At the r2SCAN level, rhombohedral Ba2CaGa2 (R-3m, rhombohedral) shows a unit cell volume (hexagonal axes) of 512.6 Å³ and a number of atoms in the cell of 15.
According to PBEsol, tetragonal Ag5InGe (P4/mmm, tetragonal) has a unit cell volume of 127.5 Å³, a number of formula units Z of 1 and a volume per atom of 18.22 Å³.
At the r2SCAN level, Ti5ON4 (Immm) shows a unit cell volume of 190.6 Å³ and a number of formula units Z of 2.
According to HSE06+D3(BJ), monoclinic Sc3BiSe4Cl4 (Cm, monoclinic) has a unit cell volume (24 atoms) of 602.7 Å³ and a volume per atom of 25.11 Å³.